{"formula": "LiPd2In", "sg": "Fm-3m", "xc": "WC", "computed band gap [eV]": 0.00}
{"formula": "monoclinic Ba2O8Sn3", "sg": "C2/m, no. 12", "xc": "DD-r²SCANH with spin-orbit coupling", "computed band gap [eV]": 5.20}
{"formula": "hexagonal LaO19Pa7", "sg": "P-6c2, no. 188", "xc": "HSE06", "computed band gap [eV]": 4.79}
{"formula": "monoclinic PbSe4Sn3", "sg": "Pm, no. 6", "xc": "HSE06", "computed band gap [eV]": 1.02}